Calculations on Si: silicon with 2 O and 1 Si added, structure 7d0e8b with DFT-r2SCAN yield an E − E_initial of -0.90 eV.

With PBEsol, we obtain for SiC: 4H-SiC with 3 H added and 1 Si removed, in charge state +1, structure 5352d0 an E − E_initial of -9.48 eV.

With DFT-r2SCAN, we obtain for HfO2: monoclinic HfO2 with 1 O and 1 H added, in charge state +1, structure a82e6a an E − E_initial of -0.42 eV.